Calculations on hexagonal TiCuZn in P-62m, #189 with r²SCAN yield a colour CIELAB (L*) of 81, a colour CIELAB (a*) of -1, a colour CIELAB (b*) of 5 and a colour CIELAB (C*) of 5.

Calculations on ScPS in Pnma with r²SCAN yield a reflectance (450 nm) of 44 %, a reflectance (550 nm) of 41 %, a reflectance (633 nm) of 39 % and a reflectance (650 nm) of 39 %.

With r²SCAN, we obtain for a (10-11) slab of rhombohedral Cu3Si2 in R-3m, #166 a surface energy of 1.00 J/m2.

With r²SCAN, we obtain for monoclinic SiGe5O12 in Cm, #8 (at 4.5 GPa) a volume of 12.9 Å³/atom.

Calculations on hexagonal BaGa(BO3)F2 in P6_3/m, #176 with r²SCAN yield an electronic permittivity of 2.83, an ionic permittivity of 6.78, a refractive index of 1.68, a birefringence of 0.059, a reflectance below the gap of 0.065 and an electronic polarisability of 8.97 Å³ per formula unit.

With PBEsol, we obtain for tetragonal HfRh in P4/mmm, #123 a formation energy of -0.83 eV/atom. In experiments on HfRh (phase not stated), the formation enthalpy is -191.6 kJ/mol, or -0.9929 eV/atom (standard enthalpy, calorimetry at 1400 K, high-temperature mixing calorimetry).

Calculations on a (110) slab of tetragonal MoFe2Pt3 in P4/mmm, #123 (3.8 Å thick film) with PBEsol+DMFT yield a largest lasting moment of a d shell in the paramagnet of 2.844 μB and a largest instantaneous moment of a d shell of 2.984 μB.

With r2SCAN with HSE06 band edges, we obtain for Si on Sb's site in CsSb(PO4)2 in P-3 (remark: further charges may be stable) a transition level above valence band (0/-1) of 2.26 eV and a transition level below conduction band (0/-1) of 2.98 eV.

With r2SCAN + spin-orbit coupling, we obtain for holes in the valence band of hexagonal Tm2NiAs2 in P6_3/mmc, #194 (remark: The undoped crystal's own electrons and holes change the coefficient by 10 μV/K or more up to 10²¹ per cm³ at 300 K, up to 10²¹ at 600 K and up to 10²¹ at 900 K, and the second set's often at heavier doping and lower temperature too. Those values, of which some even have their sign reversed, hang on the overlap, and on giving electrons and holes the same relaxation time. r2SCAN can close a real gap. In the DFT code and without spin-orbit coupling, HSE06 gives these bands no gap) a highest power factor over relaxation time (300 K) of 0.0025 ×10¹⁰ W/(m K² s).

With HSE06, we obtain for Pb4Zr2Sb2O13 in Imm2 a calculated band gap of 2.52 eV.

Calculations on gamma-magnesium hydride in Pbcn, #60 with r²SCAN yield a highest polar longitudinal frequency of 1413 cm-1.

With r²SCAN, we obtain for BaPtH4 in Immm (at 300 K) a lattice thermal conductivity of 4.8 W/(m K), an isotopically pure lattice thermal conductivity of 4.9 W/(m K), a lattice thermal conductivity in 100 nm grains of 3.8 W/(m K), a lattice thermal diffusivity of 3.2 mm²/s and an isochoric heat capacity of 1.51 MJ/(m³ K).